{"formula": "glassy Zr-Cu-N (31 at.% Cu and 25 at.% N, balance Zr)", "xc": "DFT (r2SCAN)", "remark": "a learned potential made the glass", "mass per unit volume [g/cm3]": 6.997, "average coordination number Z": 10.277, "bond length (mean) [Å]": 2.754, "formation energy [eV/atom]": -0.798}
{"formula": "orthorhombic Sc3CoC4", "sg": "#71", "xc": "DFT (r2SCAN)", "crystal density [g/cm3]": 4.54, "E_hull (compound itself excluded from the hull) [meV/atom]": -50, "cohesion energy [eV/atom]": 6.44, "electronic density of states at the Fermi level N(EF) [per eV per atom]": 0.26}
{"formula": "amorphous La38Zr25Al19Hf18 oxynitride with 34% N", "xc": "r²SCAN+rVV10", "remark": "a learned potential made the glass", "mass per unit volume [g/cm3]": 6.068, "modulus of elasticity in tension [GPa]": 94.097, "average cation coordination number": 5.531, "bond length (mean) [Å]": 2.249, "formation energy [eV/atom]": -2.871}
{"formula": "tetragonal BaAg4", "sg": "#139", "xc": "DFT (r2SCAN)", "crystal density [g/cm3]": 7.59, "cohesion energy [eV/atom]": 2.86, "electronic density of states at the Fermi level N(EF) [per eV per atom]": 0.235}